First-principles data

With PBEsol, we obtain for HfZr3O8 (hafnium zirconium oxide) [C2/m, no. 12] a volume of the unit cell of 303.2 Å³ and a number of formula units Z of 2.

With GFN1-xTB (tight binding), we obtain for SiGe [Pmma, no. 51] a volume of the unit cell of 184.3 Å³, a number of formula units Z of 4 and a volume per atom of 23.03 Å³.

With PBE, we obtain for fluorite-type MgF2 a volume of the unit cell (12 atoms) of 124.7 Å³.

With PBE, we obtain for MgPr4Co intermetallic [F-43m, no. 216] a volume of the unit cell (96 atoms) of 2798 Å³ and a volume per atom of 29.15 Å³.

Calculations on ReNb3S4Se4 [P3m1] with PBE+D3(BJ) yield a volume of the unit cell (12 atoms) of 233.6 Å³ and a volume per atom of 19.47 Å³.

With vdW-DF, we obtain for CuNiSn2 intermetallic [P-3m1, no. 164] a volume of the unit cell (4 atoms) of 78.66 Å³.

Calculations on MoRuAl intermetallic [I4mm, no. 107] with PBEsol yield a volume of the unit cell of 84.12 Å³ and a number of atoms in the cell of 6.

Calculations on CoNi2Pd [P3m1] with EAM (force field) yield a volume of the unit cell of 48.67 Å³, a number of formula units Z of 1 and a volume per atom of 12.17 Å³.

Calculations on FeNi3 intermetallic [I4/mmm, no. 139] with PBE yield a volume of the unit cell (8 atoms) of 88.86 Å³ and a volume per atom of 11.11 Å³.

Calculations on Sc3AuZn2N [Fd-3m] with r2SCAN yield a volume of the unit cell of 1773 Å³ and a number of atoms in the cell of 112.

With BEEF-vdW, we obtain for TiAuNiAl intermetallic [F-43m, no. 216] a volume of the unit cell of 240.8 Å³ and a number of formula units Z of 4.

With PBE, we obtain for MgZnO2 (magnesium zinc oxide) [Ama2, no. 40] a volume of the unit cell of 410.5 Å³ and a number of atoms in the cell of 32.

Calculations on Ta3NbRh4In2 intermetallic [Amm2, no. 38] with r2SCAN yield a volume of the unit cell of 338.1 Å³, a number of atoms in the cell of 20 and a volume per atom of 16.91 Å³.

With r2SCAN, we obtain for CsCaAs (cesium calcium arsenide) [P4/nmm, no. 129] a volume of the unit cell (6 atoms) of 222.7 Å³.

Calculations on TaW3N4 (tantalum tungsten nitride) [C2, no. 5] with HSE06 yield a volume of the unit cell (Z = 2) of 163.1 Å³.

With r2SCAN, we obtain for LuHg2 intermetallic [P6/mmm, no. 191] a volume of the unit cell of 68.34 Å³ and a number of formula units Z of 1.